Simulation summary

HfSeTe in I212121 by vdW-DF3-opt1 → unit cell volume (12 atoms) 408.9 Å³
Pt2GeTe in P3m1 by r²SCAN → volume of the unit cell (Z = 1) 84.40 Å³
tetragonal InPb2Sn in P4/mmm by r²SCAN → conventional cell volume 116.9 Å³, number of atoms in the cell 4, volume per atom 29.23 Å³
tetragonal BaGaSiF in P4/nmm by HSE → unit cell volume (Z = 2) 174.7 Å³
rhombohedral CoZr4(AsO4)6 in R-3 by r2SCAN+U → cell volume V (hexagonal axes, Z = 3) 1609 Å³
monoclinic C2H3CuN4 in P21/c by r2SCAN+rVV10 → cell volume (Z = 8) 738.4 Å³
monazite-type SmPO4 by r2SCAN+D4 → conventional cell volume 282.5 Å³, number of atoms in the cell 24, volume per atom 11.77 Å³
Sn4As3 in R-3m by rev-vdW-DF2 → volume of the conventional unit cell (hexagonal axes, 21 atoms) 538.0 Å³
BiOF in R-3m by GGA-PBEsol → cell volume (hexagonal axes, 18 atoms) 274.8 Å³, volume per atom 15.26 Å³
orthorhombic Li2CdGeS4 in Fmm2 by GGA-PBEsol (remark: doubtful: it relaxed to a cell whose proportions differ from the given one's by over 8%) → unit cell volume (Z = 4) 669.9 Å³
orthorhombic Zr3PtB3 in Cmcm by r²SCAN → volume of the conventional unit cell 1896 Å³, number of formula units Z 20
triclinic C20H18F2N2O4 in P-1 by rVV10 → unit-cell volume 802.9 Å³, number of formula units Z 2, volume per atom 8.728 Å³
monoclinic Li2TeS3 in P21/c by r2SCAN+rVV10 → unit cell volume 481.4 Å³, number of formula units Z 4
trigonal NaMgBiI6 in P312 by GGA-PBEsol → volume of the unit cell (Z = 1) 347.1 Å³
tetragonal Ti3RuAl2 in P4/mmm by DFT-LDA → unit cell volume (Z = 1) 89.91 Å³
SrCaCl2 in R-3m by GGA-PBEsol → volume of the unit cell (hexagonal axes) 427.3 Å³, number of formula units Z 3
hexagonal TaAl in P-6m2 by PET-OMat-S (machine-learned potential) → volume of the unit cell 34.47 Å³, number of atoms in the cell 2, volume per atom 17.23 Å³
cubic V6PtGa in Pm-3 by OFR2 → unit-cell volume (Z = 1) 107.1 Å³
B2 CoTi in Pm-3m by GGA-PBEsol → volume of the unit cell (Z = 1) 25.40 Å³
monoclinic CaNiF5 in C2/m by r2SCAN+U → cell volume (Z = 4) 438.2 Å³, volume per atom 15.65 Å³
trigonal BaMgAu2V2O8 in P-3 by r2SCAN+D3(BJ)-ATM → cell volume (Z = 1) 190.8 Å³, volume per atom 13.63 Å³
orthorhombic Ti3Ta2NbV3Ru3 in Cmm2 by GGA-PBEsol → volume of the conventional unit cell 356.0 Å³, number of formula units Z 2, volume per atom 14.83 Å³
In3Ga2N5 in R-3m by GGA-PBE → volume of the unit cell (hexagonal axes) 352.1 Å³, number of formula units Z 3, volume per atom 11.74 Å³
cubic TaNi in Pm-3m by r²SCAN → cell volume V (Z = 1) 28.53 Å³, volume per atom 14.27 Å³